Simulation summary

1. 1L-InSe/1L-WSe2: HSE06 with r2SCAN's spin-orbit shift theoretical bandgap of the bottom layer 1.720 eV, theoretical bandgap of the top layer 2.388 eV
2. 1L-SnSb2Te4/1L-HfNBr: HSE06 with r2SCAN's spin-orbit shift theoretical bandgap of the bottom layer 2.97 eV, theoretical bandgap of the top layer 0.585 eV
3. 1L-antimonene/1L-ZrSe2: HSE06 with r2SCAN's spin-orbit shift (remark: unreliable, as it has next to no gap) theoretical bandgap of the bottom layer 1.08 eV, theoretical bandgap of the top layer 1.47 eV
4. 1L-In2Se3-tet/1L-MoSe2: HSE06 with r2SCAN's spin-orbit shift theoretical bandgap of the bottom layer 1.79 eV, theoretical bandgap of the top layer 1.50 eV
5. 1L-MoSi2N4/1L-Mo0.75W0.25Te2: HSE06 with r2SCAN's spin-orbit shift theoretical bandgap of the bottom layer 1.33 eV, theoretical bandgap of the top layer 2.40 eV
6. PtSeS on HfSeS: HSE06 with r2SCAN's spin-orbit shift theoretical bandgap of the bottom layer 1.41 eV, theoretical bandgap of the top layer 2.11 eV
7. 1L-ZrSeS/1L-HfSe2: HSE06 with r2SCAN's spin-orbit shift theoretical bandgap of the bottom layer 1.13 eV, theoretical bandgap of the top layer 1.38 eV